Computed values

formula; symmetry; case; method; highest long-lived on-site d-electron moment in the paramagnetic (PM) phase [μ_B]; maximum short-time (τ = 0) d-shell moment [μ_B]
CrPd₅Te; P4/mmm; at 8 GPa; PBEsol+DMFT; 4.344; 4.430